Compound; Space group; Functional; Result
K2MgNpO6; Fm-3m; r2SCAN; "unit-cell volume (Z = 4) 548.0 Å³; volume per atom 13.70 Å³"
Cs3VSe4; No. 217; r²SCAN+rVV10; conventional cell volume (16 atoms) 612.2 Å³
SnZnS2; P4/mmm; PET-OMAD-S (machine-learned potential); "cell volume 72.95 Å³; number of formula units Z 1"
hexagonal cadmium(II) selenide; -; r²SCAN+rVV10; "unit cell volume 113.6 Å³; number of formula units Z 2"
La4Mn2P2O5; P-4m2; r2SCAN; cell volume (Z = 1) 238.8 Å³
RbICl6; R-3m; HSE06; conventional cell volume (hexagonal axes, Z = 3) 808.3 Å³
MgRh2Ge2; No. 164; HSE06; "unit cell volume 79.70 Å³; number of formula units Z 1"
Y4PTeSe2; No. 10; MACE-MPA-0 (machine-learned potential); "cell volume V 201.6 Å³; number of atoms in the cell 8"